First-principles data

Within DFT (PBEsol), NaAgLi2H8N4 (space group No. 5) is found to have a volume of the conventional unit cell (Z = 2) of 307.1 Å³ and a volume per atom of 9.598 Å³.

Within DFT (PBEsol), Ta3Nb2Fe (space group No. 65) is found to have a volume of the conventional unit cell of 195.7 Å³ and a number of formula units Z of 2.

La2MnFeO6 (space group P4/mmm) was studied in SevenNet-l3i5 (machine-learned potential), where its volume of the conventional unit cell equals 123.2 Å³ and its number of formula units Z equals 1.

Within DFT (r2SCAN), Sn3S (space group No. 25) is found to have a volume of the conventional unit cell (Z = 1) of 108.4 Å³ and a volume per atom of 27.10 Å³.

SbGa3N3As (space group No. 8) was studied in DFT (r2SCAN), where its volume of the conventional unit cell equals 242.2 Å³ and its number of atoms in the cell equals 16.

PdCu6Zn (space group No. 123) was studied in DFT (r2SCAN), where its volume of the conventional unit cell (8 atoms) equals 97.22 Å³.

TiNbSi4 (space group No. 22) was studied in PET-OMAD-S (machine-learned potential), where its volume of the conventional unit cell (24 atoms) equals 339.1 Å³.

Within DFT (PBEsol), Nb4C2PS (space group No. 187) is found to have a volume of the conventional unit cell of 106.8 Å³ and a number of atoms in the cell of 8.

Within DFT (PBEsol), Ag3PO4 (space group P-43m) is found to have a volume of the conventional unit cell of 111.8 Å³ and a number of formula units Z of 1.

Within rev-vdW-DF2, InGaCl6 (space group C2) is found to have a volume of the conventional unit cell of 396.7 Å³ and a number of formula units Z of 2.

AlTaO4 (space group No. 88) was studied in DFT (r2SCAN), where its volume of the conventional unit cell (24 atoms) equals 229.9 Å³.

Within DFT (PBEsol), HfNbRh6 (space group No. 123) is found to have a volume of the conventional unit cell of 115.8 Å³, a number of atoms in the cell of 8 and a volume per atom of 14.47 Å³.

Dy2S3 (space group No. 62) was studied in DFT (PBEsol), where its volume of the conventional unit cell (20 atoms) equals 412.8 Å³.

AgPb2Zn2GaW2O12 (space group I41/acd) was studied in r²SCAN+U, where its volume of the conventional unit cell equals 2101 Å³ and its number of formula units Z equals 8.

2H-NbTe2 (space group No. 194) was studied in vdW-DF-C09, where its volume of the conventional unit cell equals 159.6 Å³ and its number of formula units Z equals 2.

cubic Laves phase NaPt2 was studied in PET-OMAD-S (machine-learned potential), where its volume of the conventional unit cell (Z = 8) equals 418.2 Å³ and its volume per atom equals 17.42 Å³.

Mg2SnSiN4 (space group I-42m) was studied in DFT (r2SCAN), where its volume of the conventional unit cell equals 193.0 Å³, its number of formula units Z equals 2 and its volume per atom equals 12.06 Å³.

tungstenite (WS2) (space group No. 194) was studied in r²SCAN+rVV10, where its volume of the conventional unit cell (Z = 2) equals 108.7 Å³.

Within rev-vdW-DF2, Ti2Pt3S3Se7 (space group P3m1) is found to have a volume of the conventional unit cell of 309.8 Å³, a number of formula units Z of 1 and a volume per atom of 20.66 Å³.

Within r²SCAN+rVV10, Cs2TlSrBr5 (space group Cmc21) is found to have a volume of the conventional unit cell (Z = 4) of 1452 Å³.

BaMg6Sn6 (space group Immm) was studied in DFT (r2SCAN), where its volume of the conventional unit cell (26 atoms) equals 669.0 Å³ and its volume per atom equals 25.73 Å³.

Ag3CuTl4Te8 (space group No. 81) was studied in DFT (PBEsol), where its volume of the conventional unit cell (16 atoms) equals 531.6 Å³ and its volume per atom equals 33.23 Å³.

Within HSE06+D3, KSi2P3 (space group No. 15) is found to have a volume of the conventional unit cell (96 atoms) of 2063 Å³.

B1 PbSe was studied in DFT (PBEsol), where its volume of the conventional unit cell equals 226.6 Å³ and its number of formula units Z equals 4.